rhombohedral AlFeO3 (space group R3c) by SCAN (remark: not the ground state) → net moment 5.0 μB per formula unit
orthorhombic Pd4Co2Si3 (space group Amm2) by LDA → net magnetic moment 0.00 μB per formula unit
orthorhombic CuPb3O4 (space group Fmm2) by r2SCAN+rVV10 → total magnetic moment per formula unit 0.00 μB
hexagonal Mn2Pb (space group P-62m) by SCAN+rVV10 (remark: another spin order may be lower) → magnetic moment per formula unit 7.45 μB